Calculated properties

Ta5WSi8 (space group Amm2) | DFT (PBEsol) | conventional cell volume (28 atoms) 412.8 Å³
Cu (space group Fm-3m) | DFT (PBE) | unit-cell volume (4 atoms) 48.27 Å³
Rh2S3 (space group R-3c) | MACE-MPA-0 (machine-learned potential) | unit cell volume (hexagonal axes) 506.4 Å³ | number of formula units Z 6
NaSrCoH6 (sodium strontium cobalt hydride) (space group F-43m) | MACE-MPA-0 (machine-learned potential) | unit cell volume 385.9 Å³ | number of atoms in the cell 36 | volume per atom 10.72 Å³